Calculated properties

Within r2SCAN+U, K₂CoTe₃O₁₂ [#166] is found to have a volume of the unit cell (hexagonal axes) of 738.2 Å³, a number of atoms in the cell of 54 and a volume per atom of 13.67 Å³.
the Ni-Ag-Au-In compound Ni₃Ag₃Au₂In₁₆ [#23] was studied in DFT-PBEsol, where its volume of the unit cell (Z = 2) equals 969.8 Å³.
HgSn3S2Te2 [Cm] was studied in PET-OMat-S (machine-learned potential), where its unit cell volume equals 516.6 Å³ and its number of formula units Z equals 2.
the barium gadolinium copper selenide BaGdCuSe₃ [#63] was studied in PBE+U, where its cell volume (Z = 4) equals 641.3 Å³.
YScTaNbO₈ [#3] was studied in TPSS, where its conventional cell volume equals 148.7 Å³, its number of atoms in the cell equals 12 and its volume per atom equals 12.39 Å³.
Within RPBE, lithium zinc nitride [#216] is found to have a volume of the unit cell of 123.5 Å³, a number of formula units Z of 4 and a volume per atom of 10.29 Å³.
Within PET-OMAD-S (machine-learned potential), Mg₆SiGe₂ [#71] is found to have a unit cell volume (Z = 2) of 383.4 Å³.
Cu₂SiO₃ [#71] was studied in DFT-r2SCAN, where its unit cell volume equals 1614 Å³ and its number of formula units Z equals 16.
La₄GeBi₂ [#122] was studied in r2SCAN+rVV10, where its cell volume (Z = 4) equals 910.3 Å³.
Within r2SCAN+rVV10, the La-Y-Bi compound LaY₂Bi₃ [#164] is found to have a volume of the conventional unit cell of 197.0 Å³ and a number of formula units Z of 1.
Within SevenNet-0 (machine-learned potential), the Cr-Ru-Al compound CrRu₃Al₂ [#65] is found to have a cell volume (Z = 2) of 160.0 Å³.
the Ti-W-Ni compound Ti₂WNi [#123] was studied in r2SCAN+rVV10, where its unit cell volume (4 atoms) equals 58.24 Å³ and its volume per atom equals 14.56 Å³.
Within r2SCAN+D3(BJ), TaF₃Br [#12] is found to have a unit cell volume of 391.4 Å³ and a number of atoms in the cell of 20.
Within SevenNet-0 (machine-learned potential), V4WC4N [R-3m] is found to have a unit cell volume (hexagonal axes) of 278.8 Å³ and a number of atoms in the cell of 30.
Within DFT-r2SCAN, the Mn-Co-Ni compound Mn₂Co₂Ni₅ [#12] is found to have a volume of the conventional unit cell of 204.0 Å³, a number of atoms in the cell of 18 and a volume per atom of 11.34 Å³.
the zirconium tungsten nitride Zr₂W₂N₃ [#12] was studied in DFT-r2SCAN, where its unit cell volume (14 atoms) equals 173.3 Å³ and its volume per atom equals 12.38 Å³.
tellurium(VI) oxide [#182] was studied in DFT-r2SCAN, where its cell volume V equals 87.23 Å³ and its number of formula units Z equals 2.
the manganese iron silicide Mn₂FeSi [#47] was studied in DFT-r2SCAN, where its unit cell volume equals 48.56 Å³, its number of formula units Z equals 1 and its volume per atom equals 12.14 Å³.
Within DFT-PBEsol, Na₂SrSbF [#123] is found to have a unit-cell volume (5 atoms) of 115.1 Å³ and a volume per atom of 23.03 Å³.
Within DFT-PBEsol, vacancy-ordered double perovskite rubidium hexachlorotellurate(IV) is found to have a volume of the conventional unit cell of 1046 Å³ and a number of atoms in the cell of 36.
the rubidium strontium aluminum fluoride RbSrAlF₆ [#82] was studied in DFT-HSE06, where its cell volume V equals 278.1 Å³, its number of atoms in the cell equals 18 and its volume per atom equals 15.45 Å³.
Within DFT-r2SCAN, calcite-type gallium orthoborate is found to have a cell volume V (hexagonal axes) of 257.1 Å³ and a number of atoms in the cell of 30.
Within r2SCAN+rVV10, EuCu₈Cd₃Ge₄Te₄Se₁₂ [#6] is found to have a unit cell volume (Z = 1) of 777.3 Å³.
the Au-In compound Au₆In [#12] was studied in DFT-PBEsol, where its conventional cell volume (Z = 2) equals 245.1 Å³.